Computed values

L12 CrPt3 | AM05 | lowest ω_opt(Γ) (< 0 if imaginary) 126.7 cm-1